{"compound": "tetragonal BeCd₃Te₄", "space_group": "I4̄2m", "method": "r2SCAN+rVV10", "net moment per formula unit [μB]": 0.00}
{"compound": "tetragonal AsMn₂PPt₁₀", "space_group": "I4/mmm", "method": "HISS", "remark": "another spin order may be lower", "net moment per formula unit [μB]": 10.04}
{"compound": "MoNi3Cu4", "space_group": "P-4m2", "method": "DFT-PBEsol", "net moment per formula unit [μB]": 0.00}
{"compound": "tetragonal F₇KMn₂Tl₂", "space_group": "I4/mmm", "method": "PBE+U", "net moment per formula unit [μB]": 0.00}
{"compound": "tetragonal Cu₂Ge₂O₄Y₃", "space_group": "I4/mmm", "method": "r2SCAN+rVV10", "net moment per formula unit [μB]": 0.00}
{"compound": "L12 CrNi₃", "method": "vdW-DF2", "net moment per formula unit [μB]": 2.2}
{"compound": "tetragonal Ga₃GeLi₃", "space_group": "P4̄m2", "method": "DFT (r2SCAN)", "net moment per formula unit [μB]": 0.00}
{"compound": "rhombohedral InSe₂Tl", "space_group": "R3̄m", "method": "DFT (r2SCAN)", "net moment per formula unit [μB]": 0.00}
{"compound": "Co2B", "space_group": "C2/m", "method": "WC", "remark": "another spin order may be lower", "net moment per formula unit [μB]": 1.85}
{"compound": "orthorhombic NiO₃Te", "space_group": "Pnma", "method": "r2SCAN+U", "net moment per formula unit [μB]": 0.00}
{"compound": "orthorhombic Au₃CuEu₂Pb₄", "space_group": "C222", "method": "BEEF-vdW", "remark": "another spin order may be lower", "net moment per formula unit [μB]": 14.07}
{"compound": "tetragonal Ca₄HfO₄", "space_group": "P4/nmm", "method": "DFT (r2SCAN)", "net moment per formula unit [μB]": 0.00}
{"compound": "orthorhombic ZnC₂PH₆Cl", "space_group": "Cmc2₁", "method": "r2SCAN+rVV10", "net moment per formula unit [μB]": 0.00}
{"compound": "rhombohedral Hf₃N₈Y₅", "space_group": "R3̄m", "method": "DFT (r2SCAN)", "net moment per formula unit [μB]": 0.00}
{"compound": "monoclinic Fe₄GaV", "space_group": "C2/m", "method": "DFT (r2SCAN)", "net moment per formula unit [μB]": 8.06}
{"compound": "orthorhombic PbSe₂Tl", "space_group": "Pmmn", "method": "vdW-DF3-opt2", "net moment per formula unit [μB]": 0.00}
{"compound": "K2SnF6", "space_group": "P21/c", "method": "DFT (r2SCAN)", "net moment per formula unit [μB]": 0.00}
{"compound": "Fe2ZnAl", "space_group": "I-4m2", "method": "hybrid DFT (HSE06)", "remark": "another spin order may be lower", "net moment per formula unit [μB]": 5.42}
{"compound": "wurtzite-derived BeCN₂", "method": "r2SCAN+rVV10", "net moment per formula unit [μB]": 0.00}
{"compound": "monoclinic Co₈Fe₃Ni₂", "space_group": "C2/m", "method": "DFT-PBEsol", "remark": "another spin order may be lower", "net moment per formula unit [μB]": 21.57}
{"compound": "tetragonal FeHf₂Mn", "space_group": "P4/mmm", "method": "DFT (r2SCAN)", "net moment per formula unit [μB]": 1.34}
{"compound": "monoclinic B₂FeRh₂Ru₃Ti₂", "space_group": "P2/m", "method": "DFT (r2SCAN)", "net moment per formula unit [μB]": 0.33}
{"compound": "tetragonal H₂LiNi", "space_group": "P4/mmm", "method": "DFT (r2SCAN)", "net moment per formula unit [μB]": 0.00}
{"compound": "orthorhombic Br₅In₄Na", "space_group": "Amm2", "method": "r2SCAN+rVV10", "net moment per formula unit [μB]": 0.00}